Crystal; Space group; Theory; Remark; Result
rhombohedral V4Nb; R-3m; MACE-MPA-0 (machine-learned potential); -; "unit cell volume (hexagonal axes, Z = 3) 215.8 Å³; volume per atom 14.38 Å³"
rhombohedral Zr5C3S2; R-3m; DFT (r2SCAN); -; "unit cell volume (hexagonal axes) 451.2 Å³; number of atoms in the cell 30"
orthorhombic ordered Zr0.25Ti0.75O2; C222; hybrid DFT (HSE06); -; "unit cell volume 288.5 Å³; number of atoms in the cell 24"
CdSnBiSb; R3m; r2SCAN+rVV10; -; unit cell volume (hexagonal axes, 12 atoms) 433.9 Å³
trigonal HgO; P3221; rev-vdW-DF2; doubtful: two programs disagree under rev-vdW-DF2; unit cell volume (Z = 3) 99.85 Å³
trigonal GeSi2; P-3m1; DFT (r2SCAN); -; "unit cell volume 125.3 Å³; number of atoms in the cell 6"
monoclinic Bi3AsSe2; C2/c; r2SCAN+rVV10; -; unit cell volume (Z = 4) 656.2 Å³
Ti2VFe; P4/mmm; DFT (r2SCAN); -; "unit cell volume 55.63 Å³; number of formula units Z 1"
tetragonal YCd2Al2; I4/mmm; DFT (r2SCAN); -; unit cell volume (Z = 2) 215.5 Å³
Ba2PtH6; Cmce; DFT (r2SCAN); -; "unit cell volume 520.6 Å³; number of atoms in the cell 36"
hexagonal BaTa4O11; P6322; DFT (r2SCAN); -; unit cell volume (32 atoms) 430.7 Å³
rhombohedral ScAlN2; R-3m; PET-OMAD-S (machine-learned potential); -; "unit cell volume (hexagonal axes) 116.8 Å³; number of formula units Z 3"
rhombohedral PbLa2SnO6; R3; B1WC; -; "unit cell volume (hexagonal axes) 475.2 Å³; number of atoms in the cell 30"
hcp Cu; -; SevenNet-l3i5 (machine-learned potential); -; unit cell volume (2 atoms) 23.57 Å³
hexagonal MnPtGa; P63/mmc; DFT (r2SCAN); -; unit cell volume (Z = 2) 90.36 Å³
tetragonal GeSb2Te4; I-4m2; DFT-PBE; -; "unit cell volume (Z = 2) 462.4 Å³; volume per atom 33.03 Å³"